* Mg2Hg3S5 (space group R-3m): HSE volume of the conventional unit cell (hexagonal axes) 589.4 Å³, number of atoms in the cell 30
* hexagonal gadolinium(III) chloride: MACE-MPA-0 (machine-learned potential) unit cell volume (8 atoms) 203.1 Å³
* BaPbBiTaO6 (space group Cm): r²SCAN cell volume V 313.0 Å³, number of formula units Z 2, volume per atom 15.65 Å³
* Fe6H (space group C2/m): r²SCAN conventional cell volume 145.0 Å³, number of atoms in the cell 14, volume per atom 10.36 Å³
* Ca3InSbTe3 (space group Pm-3m): r2SCAN+rVV10 volume of the unit cell (8 atoms) 249.6 Å³
* LaYCrN4 (space group Cmcm): r²SCAN volume of the conventional unit cell 407.4 Å³, number of atoms in the cell 28, volume per atom 14.55 Å³
* HfMg2B6 (space group R-3m): GGA-PBEsol cell volume (hexagonal axes) 259.2 Å³, number of atoms in the cell 27
* Rb3TiCl6 (space group R-3): PET-OMat-S (machine-learned potential) unit cell volume (hexagonal axes) 1003 Å³, number of formula units Z 3
* Ni3Au3InSn (space group Pmm2): r²SCAN unit-cell volume (8 atoms) 137.1 Å³
* CsSn2I5 (space group C2/m): r2SCAN+rVV10 unit cell volume (Z = 4) 1423 Å³
* Ca3MgO8 (space group R-3): GGA-PBEsol cell volume V (hexagonal axes, Z = 3) 432.9 Å³
* MgTi3O6 (space group R-3): r²SCAN cell volume (hexagonal axes, 60 atoms) 622.2 Å³, volume per atom 10.37 Å³
* Ni8Cu3 (space group C2/m): EAM (force field) conventional cell volume 245.1 Å³, number of formula units Z 2
* cubic strontium germanate: r²SCAN conventional cell volume 55.00 Å³, number of formula units Z 1
* langasite-type catangasite: GGA-PBEsol volume of the conventional unit cell 281.5 Å³, number of atoms in the cell 23
* Cu2CoBr4 (space group I-42m): r2SCAN+U+rVV10 volume of the unit cell (14 atoms) 341.3 Å³, volume per atom 24.38 Å³